compound & symmetry & theory & remark & result \\
\hline
Au1 Hg2 Ti1 & P4/nmm, no. 129 & r²SCAN & - & cell volume 162.7 Å³; number of formula units Z 2 \\
Pt1 Si1 Ti1 & Pnma, no. 62 & SevenNet-l3i5 (machine-learned potential) & - & cell volume (Z = 4) 180.0 Å³; volume per atom 15.00 Å³ \\
H1 K5 O5 Si1 & C2/m, no. 12 & r²SCAN & - & cell volume (48 atoms) 793.0 Å³ \\
Cd5 O6 Zn1 & P-4m2, no. 115 & r²SCAN & - & cell volume (12 atoms) 227.5 Å³; volume per atom 18.96 Å³ \\
S3 Te1 Zn4 & Pmn21, no. 31 & HSEsol & - & cell volume 339.7 Å³; number of formula units Z 2 \\
YSF & Pnma & PBEsol & - & cell volume (12 atoms) 239.9 Å³; volume per atom 19.99 Å³ \\
W2Mo5 & C2/m & MACE-MPA-0 (machine-learned potential) & - & cell volume 220.9 Å³; number of formula units Z 2 \\
Co3 Mo1 & Pmmn, no. 59 & r²SCAN & - & cell volume 91.10 Å³; number of atoms in the cell 8; volume per atom 11.39 Å³ \\
Co4 Ge2 La3 Sc1 Si2 & I4mm, no. 107 & PBEsol & doubtful: it relaxed to a cell whose proportions differ from the given one's by over 8% & cell volume (24 atoms) 442.9 Å³; volume per atom 18.46 Å³ \\
Ag4 Ga1 La2 Sn1 & R-3m, no. 166 & LDA & - & cell volume (hexagonal axes, 24 atoms) 506.8 Å³; volume per atom 21.12 Å³ \\
RuIr7 & Fm-3m & PBEsol & - & cell volume (32 atoms) 446.3 Å³ \\
Bi3 Co1 Hf5 & P63/mcm, no. 193 & r²SCAN & - & cell volume 383.4 Å³; number of formula units Z 2 \\
Hf2GaAl & P21/c & r²SCAN & - & cell volume 301.4 Å³; number of formula units Z 4 \\
Ti8O15 & P-1 & r²SCAN+U & - & cell volume (Z = 2) 488.5 Å³; volume per atom 10.62 Å³ \\
TiMoS2Te2 & P3m1 & r²SCAN+D3(BJ) & - & cell volume 133.5 Å³; number of atoms in the cell 6 \\
Cd1 P4 & P21/c, no. 14 & B3LYP & - & cell volume (Z = 2) 218.8 Å³; volume per atom 21.88 Å³ \\